Computed values

Formula  Functional  Remark  Hole barrier from the lower sheet into the upper [eV]
vertical MoSe2/HfNCl heterostructure of monolayers  r2SCAN+rVV10 with HSE06 band edges  this method failed a lab check: barrier for holes  -1.885
Mo0.75W0.25Se2 on MoSeTe  r2SCAN+rVV10 with HSE06 band edges  this method failed a lab check: barrier for holes  0.476
vertical WTeSe/WSi2N4 heterostructure of monolayers  r2SCAN+rVV10 with HSE06 band edges  this method failed a lab check: barrier for holes  -0.272
vertical MoS2/MgPSe3 heterostructure of monolayers  r2SCAN+rVV10 with HSE06 band edges  this method failed a lab check: barrier for holes  -0.366